Simulation summary

AM05 predicts that Cu4MnTe4 (I-42m) has a density of electronic states g(E) within roughly 0.2 eV on either side of the Fermi level of 0.454 states/eV per atom, a spin polarization near the Fermi level of 32.97 % and a max. atomic spin moment ms of 3.624 μ_B.
WC predicts that TiAu2Zn (I4/mmm, No. 139) (at the lattice parameters of TiPd2Zn) has a density of electronic states g(E) within roughly 0.2 eV on either side of the Fermi level of 0.672 states/eV per atom and a mean Fermi velocity ⟨vF⟩ of 3.371 10⁵ m/s.
r2SCAN gives Na3LiZr2S6 (C2/m, No. 12) a convex hull distance ΔE_hull of 0.0 meV/atom, a cohesive energy per atom of 4.55 eV per atom and a crystal density of 3.07 g/cm³.
MACE-MPA-0 (machine-learned potential) predicts that HfCuSn (P6_3mc, No. 186) (+2% [1-100] uniaxial strain) has a minimum optical phonon frequency ω_min at the Γ point (imaginary modes negative) of 94.20 cm^-1.
r2SCAN+rVV10 predicts that Al8Cr7Se20 (R3m, No. 160) has an exfoliation energy (E_exf) of 15.9 meV/Å².
SOGGA predicts that Gd4BiSbO4 (Pmmn, No. 59) (superlattice, 2/2 stacking) (remark: doubtful: it includes the strain energy of another functional's geometry) has a formation energy from the elements of -2.7 eV per atom.
r2SCAN predicts that Hf6Ru5Rh (Immm, No. 71) has an electric field gradient (EFG) Vzz at rhodium nuclei of -1.54 ×10²¹ V/m² and an EFG asymmetry parameter η at the Rh site of 0.13.
r2SCAN gives Sc4ZrCu5 (P4/mmm, No. 123) (remark: metallic, and in good metals electrons carry most of the heat) a bulk-to-shear modulus ratio of 2.37, a speed of sound (longitudinal) of 5.24 km s⁻¹, a transverse sound velocity of 2.72 km s⁻¹, a mean sound speed of 3.05 km s⁻¹, a Debye temperature of 353 K and an amorphous limit of the lattice thermal conductivity of 0.90 W/m·K.
r2SCAN gives Y3Au3Ga8 (C2/m, No. 12) an interband part of Im ε(ω) at a photon energy of 3 eV of 17 and an interband part of Im ε(ω) at a photon energy of 5 eV of 7.0.
r2SCAN with HSE06 band edges gives C on O's site in ZrO2 (Pca21) (site 4a at 0.13 0.43 0.36, in the growth that favours it most) (remark: further charges may be stable) a defect formation energy E^f for a mid-gap Fermi level of 3.94 eV.
r2SCAN gives La10Sn4O3 (I4/mmm) a lightness (L*) of 73, a b* coordinate in CIELAB colour space of 4 and a colour coordinate C* (CIELAB) of 5.
r2SCAN predicts that Au3Ag (Pmm2, No. 25) (external pressure of 3 GPa) has a density of electronic states g(E) within roughly 0.2 eV on either side of the Fermi level of 0.310 states/eV per atom and a mean Fermi velocity ⟨vF⟩ of 11.01 10⁵ m/s.
r2SCAN+rVV10 predicts that ScSn2Bi3 (P3m1) has a V/N of 33 Å^3/atom.
r2SCAN predicts that LaScS2 (R-3m, No. 166) has an EFG asymmetry parameter η at the S site of 0.00, an unsigned quadrupole coupling constant (QCC) of S of 0.424 MHz and a frequency of the uppermost S NQR line of 0.212 MHz.
r2SCAN predicts that Nb5Ir4Ga (P4/mmm, No. 123) has an average volume of niobium atoms by Bader partitioning of 13.3 Å³, an average volume of iridium atoms by Bader partitioning of 19.0 Å³ and an average volume of gallium atoms by Bader partitioning of 17.3 Å³.
r2SCAN gives Pt9Si (C2/m) a signed distance to the hull of all other phases (positive above) of 4 meV/atom and an electronic density of states at the Fermi level N(EF) of 1.23 per eV per atom.